Simulation summary

| Crystal | Space group | Theory | Remark | Net moment per formula unit [μB] |
|---|---|---|---|---|
| Rb$_{2}$Te$_{3}$O$_{7}$ | P$\bar{1}$ | r2SCAN | - | 0.00 |
| high-temperature clinoenstatite (magnesium metasilicate) | C2/c | PBE | - | 0.00 |
| Li2MgBr4 | Pc | r2SCAN | - | 0.00 |
| Ti3Nb2Sb | P-3c1 | r2SCAN | - | 1.25 |
| MnNi$_{5}$Cu$_{2}$ | I4/mmm | r2SCAN-L | another spin order may be lower | 6.04 |
| SrSiF$_{6}$ (strontium hexafluorosilicate) | Fm$\bar{3}$m | PBE0 | - | 0.00 |
| Zr3B2N2 | R-3m | PBE | - | 0.00 |
| CuCrTeO6 | Pnn2 | r2SCAN+U | - | 1.00 |
| Tc3O8 | P4/mmm | r2SCAN | the magnetic order is undecided | 0.00 |
| Nb13In3 | Amm2 | r2SCAN | - | 0.00 |
| BeSiO$_{3}$ | Ibam | PBE0 | - | 0.00 |
| Cd$_{3}$MnTe$_{4}$ | Pmm2 | PBEsol | - | 0.00 |
| Pt$_{2}$VSe$_{6}$ | P2$_{1}$/m | r2SCAN+rVV10 | - | 1.05 |
| Ti$_{3}$Si | Fm$\bar{3}$m | revTPSS | another spin order may be lower | 1.60 |
| Ag$_{2}$GeS$_{2}$ | C2/m | HSE06 | - | 0.00 |
| InPO$_{4}$ (indium phosphate) | I4$_{1}$/amd | r2SCAN | - | 0.00 |
| Li$_{2}$SeO$_{4}$·H$_{2}$O | P2$_{1}$ | r2SCAN+rVV10 | - | 0.00 |
| La2CoGaO6 | R-3 | r2SCAN+rVV10 | - | 0.00 |
| Ag$_{5}$InSn | C2/c | r2SCAN | - | 0.00 |
| Zr$_{5}$HgZn$_{4}$ | R$\bar{3}$m | r2SCAN | - | 0.00 |
| BaNb15N20 | Cm | r2SCAN | - | 0.00 |
| C$_{2}$H$_{8}$Cl$_{3}$MnN | P2$_{1}$/c | r2SCAN+rVV10 | - | 0.00 |
| Al$_{2}$SiO$_{4}$F$_{2}$ | P2$_{1}$/m | PBE | - | 0.00 |
| HfZr2C3 | P-3m1 | r2SCAN | - | 0.00 |
| CsTl2NbS4 | I-42m | r2SCAN+rVV10 | - | 0.00 |
| LaUO2(CN2) | Cm | r2SCAN | - | 0.00 |
| Ba4Se3S | I4/mmm | r2SCAN+rVV10 | - | 0.00 |
| Sr$_{2}$MoOS$_{3}$ | P1 | r2SCAN | the magnetic order is undecided | 0.17 |
| ScVNi$_{2}$Si$_{2}$ | Pmn2$_{1}$ | PBE | - | 0.00 |
| SrPa2O6 | P4/mmm | r2SCAN | - | 0.00 |
| Tl$_{22}$Cu$_{8}$ScMoBr$_{48}$ | P$\bar{1}$ | r2SCAN+U+rVV10 | the magnetic order is undecided | 3.00 |
| K$_{3}$Au | Cmcm | r2SCAN+rVV10 | - | 0.00 |